DFT results

When Rh3Si7 in Im-3m is calculated with r2SCAN meta-GGA, the unit cell volume (40 atoms) is 580.4 Å³.
We ran DFT (PBEsol) on the Mg-Pd-Ag compound Mg2Pd5Ag5 in C2/m and found that its unit-cell volume is 375.8 Å³, its number of formula units Z is 2 and its volume per atom is 15.66 Å³.
When Mg2GeSiP4 in I-4 is calculated with DFT-LDA, the cell volume (16 atoms) is 334.7 Å³.
When W3MoSe8 in P-6m2 is calculated with rev-vdW-DF2, the unit cell volume is 247.0 Å³ and the number of formula units Z is 1.
When MnCrF7 in C2221 is calculated with r2SCAN+U+rVV10, the volume of the conventional unit cell (36 atoms) is 395.3 Å³ and the volume per atom is 10.98 Å³.
When the K-Na-Bi compound K3Na3Bi2 in P-6m2 is calculated with r2SCAN meta-GGA, the volume of the conventional unit cell (8 atoms) is 305.9 Å³.
We ran r2SCAN meta-GGA on the cerium palladium germanide CePd2Ge in Pnma and found that its unit cell volume (Z = 4) is 311.2 Å³ and its volume per atom is 19.45 Å³.
When MoZnSrBaO6 in F-43m is calculated with LDA+U, the unit-cell volume (40 atoms) is 494.6 Å³.
We ran DFT (PBE) on the dysprosium chromium manganese germanide DyCr2Mn4Ge6 in Cmm2 and found that its volume of the unit cell (Z = 2) is 379.6 Å³.
We ran RPBE on kyawthuite (bismuth antimonate) and found that its volume of the conventional unit cell is 347.0 Å³ and its number of atoms in the cell is 24.
When the silver scandium selenide AgScSe2 in P-3m1 is calculated with HSE06 hybrid DFT, the conventional cell volume is 87.80 Å³, the number of formula units Z is 1 and the volume per atom is 21.95 Å³.
When the sodium lithium fluoride NaLi2F3 in I4/mmm is calculated with DFT (PBE), the unit cell volume is 122.2 Å³ and the number of atoms in the cell is 12.
We ran r2SCAN+rVV10 on MgPb4SeS4 in I4/m and found that its cell volume is 503.6 Å³ and its number of atoms in the cell is 20.
We ran r2SCAN+D3(BJ) on W3TaS7Te in P3m1 and found that its unit cell volume is 229.6 Å³ and its number of atoms in the cell is 12.
We ran PET-OMAD-S (machine-learned potential) on fluorite cadmium(II) fluoride and found that its volume of the conventional unit cell is 156.6 Å³ and its number of atoms in the cell is 12.
We ran PET-OMAD-S+D3(BJ) (machine-learned potential) on Te2Se in C2 and found that its unit-cell volume is 160.9 Å³, its number of atoms in the cell is 6 and its volume per atom is 26.81 Å³.
When Tl2PbO3 in Cmcm is calculated with MACE-MPA-0 (machine-learned potential), the volume of the conventional unit cell is 500.2 Å³ and the number of formula units Z is 4.
We ran r2SCAN meta-GGA on the Fe-Ni compound Fe5Ni3 in P4/mmm and found that its volume of the conventional unit cell (8 atoms) is 90.96 Å³.
When the potassium iron chloride KFeCl3 in Pnma is calculated with DFT (PBEsol), the unit cell volume (20 atoms) is 445.9 Å³.
When the tantalum tungsten molybdenum selenide TaWMo2Se8 in P-6m2 is calculated with GFN1-xTB (tight binding), the unit cell volume is 232.1 Å³ and the number of atoms in the cell is 12.
When CdLi2GeS2Se2 in C2 is calculated with DFT (PBEsol), the conventional cell volume (Z = 2) is 356.5 Å³.
When the nickel molybdenum fluoride NiMoF6 in R-3 is calculated with WC, the unit cell volume (hexagonal axes, 24 atoms) is 304.6 Å³.
We ran DFT (PBEsol) on the Mo-Pt compound MoPt3 in Pmmn and found that its cell volume is 119.6 Å³ and its number of formula units Z is 2.
We ran r2SCAN+rVV10 on ZnBiO2I in P21/m and found that its unit cell volume (10 atoms) is 210.3 Å³ and its volume per atom is 21.03 Å³.